Simulation summary

| Crystal | Symmetry | Method | Result |
|---|---|---|---|
| NbSi2Ta3 | Cmcm, orthorhombic | GGA-PBEsol | unit cell volume (24 atoms) 380.8 Å³; volume per atom 15.87 Å³ |
| AgLaCdF6 | P-6 | HSE | unit cell volume 125.0 Å³; number of atoms in the cell 9; volume per atom 13.89 Å³ |
| B6NpO12 | C2/c, monoclinic | r²SCAN+rVV10 | unit cell volume (Z = 4) 842.8 Å³ |
| Nb2P3Ta | Immm, orthorhombic | GGA-PBE | unit cell volume (12 atoms) 197.5 Å³ |